Formula & Space group & Case & Functional & Calculated band gap [eV] \\
\hline
Zr3O & - & slab model of the (11-20) surface, ≈11 Å thick, Zr → Ti substitution at the outermost Zr sites & HISS & 0.00 \\
Na4SiO4 & P-1 & - & HSE06 & 5.04 \\